Within r²SCAN, ordered Na₃AlAs₀.₅P₁.₅ (space group No. 8) is found to have a volume of the unit cell of 545.9 Å³ and a number of atoms in the cell of 24.

Within r2SCAN+rVV10, Pb2GeSiS8 (space group C2/m) is found to have a volume of the unit cell (24 atoms) of 521.1 Å³.

Within r2SCAN+rVV10, Cs₂Pd₃S₄ (space group No. 69) is found to have a volume of the unit cell (Z = 4) of 932.8 Å³.

K2ReCl2F4 (space group C2/m) was studied in r²SCAN, where its volume of the unit cell equals 348.8 Å³ and its number of atoms in the cell equals 18.

Within GGA-PBEsol, Ta₂Nb₂CrN₅ (space group No. 12) is found to have a volume of the unit cell of 203.7 Å³, a number of atoms in the cell of 20 and a volume per atom of 10.18 Å³.

Ga3As2N (space group Cmc21) was studied in DFT-LDA, where its volume of the unit cell equals 429.4 Å³ and its number of formula units Z equals 4.

Within GGA-PBEsol, PtAuSn₃Ge₅ (space group No. 1) is found to have a volume of the unit cell (Z = 1) of 203.2 Å³.

ordered Ba₀.₅Ca₀.₅N₆ (space group No. 6) was studied in r²SCAN, where its volume of the unit cell equals 204.4 Å³ and its number of atoms in the cell equals 14.

Within r²SCAN, TbFe2B2 (space group I4/mmm) is found to have a volume of the unit cell of 120.8 Å³ and a number of atoms in the cell of 10.

Co2NiSi6 (space group P-3m1) was studied in SevenNet-0 (machine-learned potential), where its volume of the unit cell equals 117.1 Å³ and its number of formula units Z equals 1.

Within mBEEF, dinickel silicide (space group No. 139) is found to have a volume of the unit cell of 71.82 Å³ and a number of atoms in the cell of 6.

ScPtAs (space group No. 216) was studied in r²SCAN, where its volume of the unit cell (12 atoms) equals 230.5 Å³.